Simulation summary

PBEsol+SOC run on AuNb2Sn in I4/mmm, #139 finished: superconducting temperature at other mu star (0.10) = 0.00 K, superconducting temperature at other mu star (0.16) = 0.00 K
r²SCAN run on Pt2RhSn in P4/mmm, #123 finished: superconducting temperature at other mu star (0.10) = 0.58 K, superconducting temperature at other mu star (0.16) = 0.00 K
PBEsol+SOC run on padmaite (BiPdSe) finished: superconducting temperature at other mu star (0.10) = 0.49 K, superconducting temperature at other mu star (0.16) = 0.00 K
r²SCAN run on LaSn2 in Cmmm finished: superconducting temperature at other mu star (0.10) = 1.4 K, superconducting temperature at other mu star (0.16) = 0.47 K
r²SCAN run on ε-Cu3Sn in Pmmn, #59 finished: superconducting temperature at other mu star (0.10) = 0.00 K, superconducting temperature at other mu star (0.16) = 0.00 K
r²SCAN run on InRh2Zr in I4/mmm, #139 finished: superconducting temperature at other mu star (0.10) = 0.00 K, superconducting temperature at other mu star (0.16) = 0.00 K
r²SCAN run on TiCu2P in I41/amd finished: superconducting temperature at other mu star (0.10) = 1.8 K, superconducting temperature at other mu star (0.16) = 0.41 K
r²SCAN run on In3La in Pm-3m, #221 finished: superconducting temperature at other mu star (0.10) = 2.1 K, superconducting temperature at other mu star (0.16) = 0.82 K